{"compound": "elpasolite-type Rb2NaAlF6", "method": "r2SCAN", "F_vib including zero-point energy at 50 K [meV/atom]": 48, "F_vib including zero-point energy at 100 K [meV/atom]": 45, "F_vib including zero-point energy at 200 K [meV/atom]": 32, "F_vib including zero-point energy at 298 K [meV/atom]": 9, "F_vib including zero-point energy at 600 K [meV/atom]": -101, "F_vib including zero-point energy at 1000 K [meV/atom]": -304}
{"compound": "MnRhAs", "space_group": "#189", "method": "r2SCAN", "F_vib including zero-point energy at 50 K [meV/atom]": 29, "F_vib including zero-point energy at 100 K [meV/atom]": 25, "F_vib including zero-point energy at 200 K [meV/atom]": 5, "F_vib including zero-point energy at 298 K [meV/atom]": -26, "F_vib including zero-point energy at 600 K [meV/atom]": -164, "F_vib including zero-point energy at 1000 K [meV/atom]": -406}
{"compound": "Sr-hardystonite (strontium zinc silicate)", "method": "r2SCAN", "F_vib including zero-point energy at 50 K [meV/atom]": 77, "F_vib including zero-point energy at 100 K [meV/atom]": 75, "F_vib including zero-point energy at 200 K [meV/atom]": 66, "F_vib including zero-point energy at 298 K [meV/atom]": 49, "F_vib including zero-point energy at 600 K [meV/atom]": -37, "F_vib including zero-point energy at 1000 K [meV/atom]": -203}
{"compound": "LuV2O6", "space_group": "#2", "method": "r2SCAN+U", "F_vib including zero-point energy at 50 K [meV/atom]": 72, "F_vib including zero-point energy at 100 K [meV/atom]": 71, "F_vib including zero-point energy at 200 K [meV/atom]": 63, "F_vib including zero-point energy at 298 K [meV/atom]": 47, "F_vib including zero-point energy at 600 K [meV/atom]": -34, "F_vib including zero-point energy at 1000 K [meV/atom]": -197}
{"compound": "ε1-Cu3Ge", "space_group": "Pmmn", "method": "r2SCAN", "F_vib including zero-point energy at 50 K [meV/atom]": 27, "F_vib including zero-point energy at 100 K [meV/atom]": 23, "F_vib including zero-point energy at 200 K [meV/atom]": 2, "F_vib including zero-point energy at 298 K [meV/atom]": -30, "F_vib including zero-point energy at 600 K [meV/atom]": -171, "F_vib including zero-point energy at 1000 K [meV/atom]": -418}
{"compound": "Ba3Ga2Ge4O14", "space_group": "P321", "method": "r2SCAN", "F_vib including zero-point energy at 50 K [meV/atom]": 67, "F_vib including zero-point energy at 100 K [meV/atom]": 65, "F_vib including zero-point energy at 200 K [meV/atom]": 55, "F_vib including zero-point energy at 298 K [meV/atom]": 37, "F_vib including zero-point energy at 600 K [meV/atom]": -54, "F_vib including zero-point energy at 1000 K [meV/atom]": -229}
{"compound": "cubic barium tin oxide", "space_group": "#221", "method": "r2SCAN", "F_vib including zero-point energy at 50 K [meV/atom]": 54, "F_vib including zero-point energy at 100 K [meV/atom]": 52, "F_vib including zero-point energy at 200 K [meV/atom]": 40, "F_vib including zero-point energy at 298 K [meV/atom]": 19, "F_vib including zero-point energy at 600 K [meV/atom]": -83, "F_vib including zero-point energy at 1000 K [meV/atom]": -275}
{"compound": "DyAlO3", "space_group": "Pnma", "method": "r2SCAN", "F_vib including zero-point energy at 50 K [meV/atom]": 74, "F_vib including zero-point energy at 100 K [meV/atom]": 73, "F_vib including zero-point energy at 200 K [meV/atom]": 66, "F_vib including zero-point energy at 298 K [meV/atom]": 53, "F_vib including zero-point energy at 600 K [meV/atom]": -23, "F_vib including zero-point energy at 1000 K [meV/atom]": -179}
{"compound": "MgGeP2", "space_group": "P-4m2", "method": "r2SCAN", "F_vib including zero-point energy at 50 K [meV/atom]": 47, "F_vib including zero-point energy at 100 K [meV/atom]": 45, "F_vib including zero-point energy at 200 K [meV/atom]": 32, "F_vib including zero-point energy at 298 K [meV/atom]": 11, "F_vib including zero-point energy at 600 K [meV/atom]": -96, "F_vib including zero-point energy at 1000 K [meV/atom]": -295}
{"compound": "BaDy2PdO5", "space_group": "#127", "method": "r2SCAN", "F_vib including zero-point energy at 50 K [meV/atom]": 52, "F_vib including zero-point energy at 100 K [meV/atom]": 49, "F_vib including zero-point energy at 200 K [meV/atom]": 36, "F_vib including zero-point energy at 298 K [meV/atom]": 14, "F_vib including zero-point energy at 600 K [meV/atom]": -93, "F_vib including zero-point energy at 1000 K [meV/atom]": -291}
{"compound": "CaSi2O5", "space_group": "#2", "method": "r2SCAN", "F_vib including zero-point energy at 50 K [meV/atom]": 93, "F_vib including zero-point energy at 100 K [meV/atom]": 93, "F_vib including zero-point energy at 200 K [meV/atom]": 88, "F_vib including zero-point energy at 298 K [meV/atom]": 78, "F_vib including zero-point energy at 600 K [meV/atom]": 15, "F_vib including zero-point energy at 1000 K [meV/atom]": -120}
{"compound": "stannous oxalate (SnC2O4)", "space_group": "#15", "method": "r2SCAN+rVV10", "F_vib including zero-point energy at 50 K [meV/atom]": 108, "F_vib including zero-point energy at 100 K [meV/atom]": 105, "F_vib including zero-point energy at 200 K [meV/atom]": 94, "F_vib including zero-point energy at 298 K [meV/atom]": 77, "F_vib including zero-point energy at 600 K [meV/atom]": -5, "F_vib including zero-point energy at 1000 K [meV/atom]": -161}
{"compound": "MgMoTeO6", "space_group": "P21212", "method": "r2SCAN+rVV10", "F_vib including zero-point energy at 50 K [meV/atom]": 70, "F_vib including zero-point energy at 100 K [meV/atom]": 68, "F_vib including zero-point energy at 200 K [meV/atom]": 59, "F_vib including zero-point energy at 298 K [meV/atom]": 42, "F_vib including zero-point energy at 600 K [meV/atom]": -46, "F_vib including zero-point energy at 1000 K [meV/atom]": -217}
{"compound": "Na2Te2O7", "space_group": "#74", "method": "r2SCAN", "F_vib including zero-point energy at 50 K [meV/atom]": 67, "F_vib including zero-point energy at 100 K [meV/atom]": 66, "F_vib including zero-point energy at 200 K [meV/atom]": 56, "F_vib including zero-point energy at 298 K [meV/atom]": 39, "F_vib including zero-point energy at 600 K [meV/atom]": -49, "F_vib including zero-point energy at 1000 K [meV/atom]": -220}
{"compound": "InGeAsS", "space_group": "#156", "method": "r2SCAN+rVV10", "F_vib including zero-point energy at 50 K [meV/atom]": 32, "F_vib including zero-point energy at 100 K [meV/atom]": 27, "F_vib including zero-point energy at 200 K [meV/atom]": 7, "F_vib including zero-point energy at 298 K [meV/atom]": -24, "F_vib including zero-point energy at 600 K [meV/atom]": -162, "F_vib including zero-point energy at 1000 K [meV/atom]": -404}
{"compound": "CaCO3", "space_group": "P321", "method": "r2SCAN", "F_vib including zero-point energy at 50 K [meV/atom]": 101, "F_vib including zero-point energy at 100 K [meV/atom]": 99, "F_vib including zero-point energy at 200 K [meV/atom]": 89, "F_vib including zero-point energy at 298 K [meV/atom]": 73, "F_vib including zero-point energy at 600 K [meV/atom]": -6, "F_vib including zero-point energy at 1000 K [meV/atom]": -161}
{"compound": "tricobalt nitride (Co3N)", "space_group": "#182", "method": "r2SCAN", "F_vib including zero-point energy at 50 K [meV/atom]": 53, "F_vib including zero-point energy at 100 K [meV/atom]": 51, "F_vib including zero-point energy at 200 K [meV/atom]": 40, "F_vib including zero-point energy at 298 K [meV/atom]": 19, "F_vib including zero-point energy at 600 K [meV/atom]": -81, "F_vib including zero-point energy at 1000 K [meV/atom]": -271}
{"compound": "Li(O2)4", "space_group": "#166", "method": "r2SCAN", "F_vib including zero-point energy at 50 K [meV/atom]": 66, "F_vib including zero-point energy at 100 K [meV/atom]": 63, "F_vib including zero-point energy at 200 K [meV/atom]": 47, "F_vib including zero-point energy at 298 K [meV/atom]": 22, "F_vib including zero-point energy at 600 K [meV/atom]": -91, "F_vib including zero-point energy at 1000 K [meV/atom]": -296}
{"compound": "Cs2AgPbF6", "space_group": "#225", "method": "r2SCAN", "F_vib including zero-point energy at 50 K [meV/atom]": 24, "F_vib including zero-point energy at 100 K [meV/atom]": 18, "F_vib including zero-point energy at 200 K [meV/atom]": -8, "F_vib including zero-point energy at 298 K [meV/atom]": -45, "F_vib including zero-point energy at 600 K [meV/atom]": -203, "F_vib including zero-point energy at 1000 K [meV/atom]": -471}
{"compound": "Cd2GeSiP4", "space_group": "#82", "method": "r2SCAN", "F_vib including zero-point energy at 50 K [meV/atom]": 45, "F_vib including zero-point energy at 100 K [meV/atom]": 41, "F_vib including zero-point energy at 200 K [meV/atom]": 26, "F_vib including zero-point energy at 298 K [meV/atom]": 1, "F_vib including zero-point energy at 600 K [meV/atom]": -114, "F_vib including zero-point energy at 1000 K [meV/atom]": -326}
{"compound": "Sr2YBiO6", "space_group": "#14", "method": "r2SCAN", "F_vib including zero-point energy at 50 K [meV/atom]": 52, "F_vib including zero-point energy at 100 K [meV/atom]": 50, "F_vib including zero-point energy at 200 K [meV/atom]": 38, "F_vib including zero-point energy at 298 K [meV/atom]": 17, "F_vib including zero-point energy at 600 K [meV/atom]": -86, "F_vib including zero-point energy at 1000 K [meV/atom]": -280}
{"compound": "SrV10O15", "space_group": "#64", "method": "r2SCAN+U", "F_vib including zero-point energy at 50 K [meV/atom]": 69, "F_vib including zero-point energy at 100 K [meV/atom]": 68, "F_vib including zero-point energy at 200 K [meV/atom]": 61, "F_vib including zero-point energy at 298 K [meV/atom]": 47, "F_vib including zero-point energy at 600 K [meV/atom]": -31, "F_vib including zero-point energy at 1000 K [meV/atom]": -190}
{"compound": "half-Heusler ZrIrSb", "method": "r2SCAN", "F_vib including zero-point energy at 50 K [meV/atom]": 29, "F_vib including zero-point energy at 100 K [meV/atom]": 26, "F_vib including zero-point energy at 200 K [meV/atom]": 7, "F_vib including zero-point energy at 298 K [meV/atom]": -23, "F_vib including zero-point energy at 600 K [meV/atom]": -158, "F_vib including zero-point energy at 1000 K [meV/atom]": -397}
{"compound": "Sr3FeN3", "space_group": "Cmcm", "method": "r2SCAN", "F_vib including zero-point energy at 50 K [meV/atom]": 48, "F_vib including zero-point energy at 100 K [meV/atom]": 46, "F_vib including zero-point energy at 200 K [meV/atom]": 31, "F_vib including zero-point energy at 298 K [meV/atom]": 8, "F_vib including zero-point energy at 600 K [meV/atom]": -103, "F_vib including zero-point energy at 1000 K [meV/atom]": -307}
{"compound": "LuBiO4", "space_group": "#15", "method": "r2SCAN", "F_vib including zero-point energy at 50 K [meV/atom]": 59, "F_vib including zero-point energy at 100 K [meV/atom]": 57, "F_vib including zero-point energy at 200 K [meV/atom]": 46, "F_vib including zero-point energy at 298 K [meV/atom]": 27, "F_vib including zero-point energy at 600 K [meV/atom]": -70, "F_vib including zero-point energy at 1000 K [meV/atom]": -254}
{"compound": "Zn3MnSe4", "space_group": "P-43m", "method": "r2SCAN", "F_vib including zero-point energy at 50 K [meV/atom]": 27, "F_vib including zero-point energy at 100 K [meV/atom]": 23, "F_vib including zero-point energy at 200 K [meV/atom]": 1, "F_vib including zero-point energy at 298 K [meV/atom]": -32, "F_vib including zero-point energy at 600 K [meV/atom]": -175, "F_vib including zero-point energy at 1000 K [meV/atom]": -425}
{"compound": "Y2MnF8", "space_group": "#12", "method": "r2SCAN+U", "F_vib including zero-point energy at 50 K [meV/atom]": 49, "F_vib including zero-point energy at 100 K [meV/atom]": 48, "F_vib including zero-point energy at 200 K [meV/atom]": 37, "F_vib including zero-point energy at 298 K [meV/atom]": 17, "F_vib including zero-point energy at 600 K [meV/atom]": -84, "F_vib including zero-point energy at 1000 K [meV/atom]": -276}
{"compound": "NiIn2Se4", "space_group": "#1", "method": "r2SCAN+rVV10", "F_vib including zero-point energy at 50 K [meV/atom]": 25, "F_vib including zero-point energy at 100 K [meV/atom]": 19, "F_vib including zero-point energy at 200 K [meV/atom]": -5, "F_vib including zero-point energy at 298 K [meV/atom]": -40, "F_vib including zero-point energy at 600 K [meV/atom]": -192, "F_vib including zero-point energy at 1000 K [meV/atom]": -453}
{"compound": "ZnMoF6", "space_group": "R-3", "method": "r2SCAN+U", "F_vib including zero-point energy at 50 K [meV/atom]": 49, "F_vib including zero-point energy at 100 K [meV/atom]": 47, "F_vib including zero-point energy at 200 K [meV/atom]": 33, "F_vib including zero-point energy at 298 K [meV/atom]": 11, "F_vib including zero-point energy at 600 K [meV/atom]": -97, "F_vib including zero-point energy at 1000 K [meV/atom]": -297}
{"compound": "Nb2Ru3Sn2", "space_group": "R3m", "method": "r2SCAN", "F_vib including zero-point energy at 50 K [meV/atom]": 32, "F_vib including zero-point energy at 100 K [meV/atom]": 30, "F_vib including zero-point energy at 200 K [meV/atom]": 13, "F_vib including zero-point energy at 298 K [meV/atom]": -14, "F_vib including zero-point energy at 600 K [meV/atom]": -141, "F_vib including zero-point energy at 1000 K [meV/atom]": -368}
{"compound": "W2C", "space_group": "Pbcn", "method": "r2SCAN", "F_vib including zero-point energy at 50 K [meV/atom]": 59, "F_vib including zero-point energy at 100 K [meV/atom]": 56, "F_vib including zero-point energy at 200 K [meV/atom]": 42, "F_vib including zero-point energy at 298 K [meV/atom]": 19, "F_vib including zero-point energy at 600 K [meV/atom]": -87, "F_vib including zero-point energy at 1000 K [meV/atom]": -283}
{"compound": "K2AuP", "space_group": "#63", "method": "r2SCAN+rVV10", "F_vib including zero-point energy at 50 K [meV/atom]": 23, "F_vib including zero-point energy at 100 K [meV/atom]": 16, "F_vib including zero-point energy at 200 K [meV/atom]": -11, "F_vib including zero-point energy at 298 K [meV/atom]": -49, "F_vib including zero-point energy at 600 K [meV/atom]": -209, "F_vib including zero-point energy at 1000 K [meV/atom]": -482}